Crystal  Space group  Functional  Magnetic moment [μB/formula unit]
CuF3Li4O2  C2/m, no. 12  r2SCAN+rVV10  0.00
NbTe5  Cmcm, no. 63  DFT-r2SCAN  0.00